First-principles data

In₂Zn₃Te₆ in R3 / r2SCAN + SOC (remark: The undoped crystal's own electrons and holes change the coefficient by 10 μV/K or more up to 10¹⁸ per cm³ at 900 K, and the second set's often at heavier doping and lower temperature too. Those values hang on the gap, and on giving electrons and holes the same relaxation time. r2SCAN usually makes a gap too narrow. HSE06 gives these bands a gap of 1.25 eV) / undoped Seebeck coefficient (600 K) -458 μV/K / undoped Seebeck coefficient (900 K) -255 μV/K
AgY₂P₂O in C2/m / r2SCAN + SOC (remark: The undoped crystal's own electrons and holes change the coefficient by 10 μV/K or more up to 10¹⁹ per cm³ at 300 K, up to 10²⁰ at 600 K and up to 10²⁰ at 900 K, and the second set's often at heavier doping and lower temperature too. Those values, of which some even have their sign reversed, hang on the gap, and on giving electrons and holes the same relaxation time. r2SCAN usually makes a gap too narrow. HSE06 gives these bands a gap of 0.35 eV) / undoped Seebeck coefficient (best conducting, 300 K) -121 μV/K / undoped Seebeck coefficient (best conducting, 600 K) -93 μV/K / undoped Seebeck coefficient (best conducting, 900 K) -81 μV/K / undoped Seebeck coefficient (second, 300 K) -39 μV/K / undoped Seebeck coefficient (second, 600 K) 6 μV/K / undoped Seebeck coefficient (second, 900 K) 25 μV/K
Au₂SrO₄ in I4₁/a / r2SCAN + SOC / undoped Seebeck coefficient (a, 900 K) -515 μV/K / undoped Seebeck coefficient (c, 900 K) -70 μV/K
NbSeBr₃ in P2/c / HSE06 + SOC / undoped Seebeck coefficient (900 K) -231 μV/K
CdHg₃S₄ in I-42m / HSE06 + SOC / undoped Seebeck coefficient (a, 600 K) -484 μV/K / undoped Seebeck coefficient (a, 900 K) -301 μV/K / undoped Seebeck coefficient (c, 600 K) -486 μV/K / undoped Seebeck coefficient (c, 900 K) -303 μV/K
ScTaIr2Sb2 in Pmn21 / r2SCAN + SOC (remark: The undoped crystal's own electrons and holes change the coefficient by 10 μV/K or more up to 10¹⁹ per cm³ at 900 K, and the second set's often at heavier doping and lower temperature too. Those values hang on the gap, and on giving electrons and holes the same relaxation time. HSE06 gives these bands a gap of 1.12 eV) / undoped Seebeck coefficient (600 K) -29 μV/K / undoped Seebeck coefficient (900 K) -44 μV/K
CdK₄As₂ in R-3m / HSE06 + SOC / undoped Seebeck coefficient (a, 900 K) -599 μV/K / undoped Seebeck coefficient (c, 900 K) -699 μV/K
Ga₂SrBa₂As₄ in C2/m / r2SCAN + SOC (remark: The undoped crystal's own electrons and holes change the coefficient by 10 μV/K or more up to 10¹⁹ per cm³ at 300 K, up to 10²⁰ at 600 K and up to 10²⁰ at 900 K, and the second set's often at heavier doping and lower temperature too. Those values, of which some even have their sign reversed, hang on the gap, and on giving electrons and holes the same relaxation time. r2SCAN usually makes a gap too narrow. HSE06 gives these bands a gap of 0.44 eV) / undoped Seebeck coefficient (300 K) -148 μV/K / undoped Seebeck coefficient (600 K) -90 μV/K / undoped Seebeck coefficient (900 K) -76 μV/K
BaSr2As4 in Fdd2 / HSE06 + SOC / undoped Seebeck coefficient (600 K) -536 μV/K / undoped Seebeck coefficient (900 K) -399 μV/K
PtGeSe in Pca2₁ / r2SCAN + SOC (remark: The undoped crystal's own electrons and holes change the coefficient by 10 μV/K or more up to 10¹⁸ per cm³ at 600 K and up to 10¹⁹ at 900 K, and the second set's often at heavier doping and lower temperature too. Those values, of which some even have their sign reversed, hang on the gap, and on giving electrons and holes the same relaxation time. r2SCAN usually makes a gap too narrow. HSE06 gives these bands a gap of 0.86 eV) / undoped Seebeck coefficient (c, 300 K) -662 μV/K / undoped Seebeck coefficient (c, 600 K) -292 μV/K / undoped Seebeck coefficient (c, 900 K) -194 μV/K
ScBiSe₃ in R3m / r2SCAN + SOC (remark: The undoped crystal's own electrons and holes change the coefficient by 10 μV/K or more up to 10¹⁸ per cm³ at 600 K and up to 10¹⁹ at 900 K, and the second set's often at heavier doping and lower temperature too. Those values hang on the gap, and on giving electrons and holes the same relaxation time. r2SCAN usually makes a gap too narrow. HSE06 gives these bands a gap of 0.65 eV) / undoped Seebeck coefficient (900 K) 60 μV/K
In₃Rh in P4₂/mnm / HSE06 + SOC / undoped Seebeck coefficient (a, 300 K) -8 μV/K / undoped Seebeck coefficient (a, 600 K) -16 μV/K / undoped Seebeck coefficient (a, 900 K) -24 μV/K / undoped Seebeck coefficient (c, 300 K) 6 μV/K / undoped Seebeck coefficient (c, 600 K) 12 μV/K / undoped Seebeck coefficient (c, 900 K) 11 μV/K
SnCd₂O₄ in Pbam / r2SCAN + SOC (remark: The undoped crystal's own electrons and holes change the coefficient by 10 μV/K or more up to 10¹⁸ per cm³ at 900 K, and the second set's often at heavier doping and lower temperature too. Those values hang on the gap, and on giving electrons and holes the same relaxation time. r2SCAN usually makes a gap too narrow. HSE06 gives these bands a gap of 2.05 eV) / undoped Seebeck coefficient (900 K) -528 μV/K
SnMgAg₂Se₄ in I-4 / r2SCAN + SOC (remark: The undoped crystal's own electrons and holes change the coefficient by 10 μV/K or more up to 10¹⁹ per cm³ at 900 K, and the second set's often at heavier doping and lower temperature too. Those values hang on the gap, and on giving electrons and holes the same relaxation time. r2SCAN usually makes a gap too narrow. HSE06 gives these bands a gap of 1.27 eV) / undoped Seebeck coefficient (600 K) -468 μV/K / undoped Seebeck coefficient (900 K) -326 μV/K
Ga₂BaH₂ in P-3m1 / r2SCAN + SOC (remark: The undoped crystal's own electrons and holes change the coefficient by 10 μV/K or more up to 10²⁰ per cm³ at 300 K, up to 10²⁰ at 600 K and up to 10²⁰ at 900 K, and the second set's often at heavier doping and lower temperature too. Those values, of which some even have their sign reversed, hang on the overlap, and on giving electrons and holes the same relaxation time. r2SCAN can close a real gap. HSE06 gives these bands no gap) / undoped Seebeck coefficient (300 K) -16 μV/K / undoped Seebeck coefficient (600 K) -25 μV/K / undoped Seebeck coefficient (900 K) -29 μV/K
La₂Te₂S in Cmc2₁ / r2SCAN + SOC / undoped Seebeck coefficient (900 K) -445 μV/K